Calculated properties

Calculations on monoclinic ordered Y$_2$S$_{0.5}$Te$_{2.5}$ (space group C2/m, no. 12) with HISS yield a unit cell volume of 660.5 Å³ and a number of atoms in the cell of 20.
Calculations on tetragonal MgO (space group P4$_2$/mnm, no. 136) with rigid-ion Morse (force field) yield a cell volume (8 atoms) of 100.9 Å³.
With LAK, we obtain for cubic ZnLi$_2$Ge (space group F$\bar{4}$3m, no. 216) a conventional cell volume (16 atoms) of 231.6 Å³.
Calculations on cubic SnPdZr (space group F$\bar{4}$3m, no. 216) with optB88-vdW yield a unit cell volume (12 atoms) of 265.4 Å³.
Calculations on rhombohedral SnRbF$_3$ (space group R3c, no. 161) with DFT-r2SCAN yield a volume of the unit cell (hexagonal axes) of 640.5 Å³, a number of atoms in the cell of 30 and a volume per atom of 21.35 Å³.
Calculations on tetragonal CoV$_5$Ge$_2$ (space group P$\bar{4}$m2, no. 115) with DFT-r2SCAN yield a volume of the conventional unit cell of 102.4 Å³ and a number of formula units Z of 1.
With SevenNet-0+D3(BJ) (machine-learned potential), we obtain for monoclinic TiSrF$_5$ (space group C2/c, no. 15) a volume of the conventional unit cell of 463.6 Å³ and a number of formula units Z of 4.
With DFT-PBE, we obtain for orthorhombic ZnPt$_3$O$_6$ (space group Cmmm, no. 65) a unit cell volume of 231.4 Å³ and a number of atoms in the cell of 20.